Na₂AgScF₆ (No. 146) was studied in r2SCAN shifted to the HSE06 gap, where its onset of direct absorption at 1 per μm equals 6.16 eV, its computed onset above band gap equals 0.93 eV, its onset of direct absorption at 10 per μm equals 6.91 eV, its direct absorption at 589 nm equals 0.00 per μm and its efficiency of an ideal solar cell 0.5 μm thick by direct absorption equals 0.0 %.
Within r2SCAN+U shifted to the HSE06 gap, Tutton's salt Rb₂Fe(SO₄)₂·6H₂O is found to have an onset of direct absorption at 1 per μm of 6.47 eV, a computed onset above band gap of 2.18 eV, an onset of direct absorption at 10 per μm of 8.17 eV, a direct absorption at 589 nm of 0.00 per μm and an efficiency of an ideal solar cell 0.5 μm thick by direct absorption of 0.0 %.
Within r2SCAN+rVV10 shifted to the HSE06 gap, Cu₃(SeO₃)₂Cl₂ (No. 12) is found to have an onset of direct absorption at 1 per μm of 3.52 eV, a computed onset above band gap of 0.27 eV, an onset of direct absorption at 10 per μm of 3.64 eV, a direct absorption at 589 nm of 0.00 per μm and an efficiency of an ideal solar cell 0.5 μm thick by direct absorption of 1.1 %.
C₁₀H₁₈O₄ (No. 2) was studied in r2SCAN+rVV10 shifted to the HSE06 gap, where its onset of direct absorption at 1 per μm equals 6.32 eV, its computed onset above band gap equals 1.38 eV, its onset of direct absorption at 10 per μm equals 6.46 eV, its direct absorption at 589 nm equals 0.00 per μm and its efficiency of an ideal solar cell 0.5 μm thick by direct absorption equals 0.0 %.